Computed values

r2SCAN+rVV10 gives Ag2(SH)Cl (space group P4mm) a theoretical E_gap of 1.51 eV.
r2SCAN+U gives CoIn2SnO6 (space group R3, #146) a theoretical E_gap of 1.42 eV.
HSE06 gives Na2TlBiCl6 (space group R3) a theoretical E_gap of 4.56 eV.
HSE06 predicts that ScNbS4 (space group C2/m, #12) has a theoretical E_gap of 0.35 eV.